Simulation summary

Au4Zn3Al (I4/mmm, #139)
functional: r2SCAN meta-GGA
reflectivity at 450 nm: 72 %
reflectivity at 550 nm: 70 %
reflectivity at 633 nm: 70 %
reflectivity at 650 nm: 70 %